Within r2SCAN, quadruple perovskite SrCu3Ru4O12(110) (outermost layer half a plane of O, subsurface 2 O and O) is found to have a WF of 6.0 eV. Ag5(BF4)2F4 (P-1) was studied in r2SCAN, where its energy above the hull (EAH) equals 14 meV per atom, its energy of cohesion equals 4.00 eV per atom and its density equals 5.26 g cm⁻³.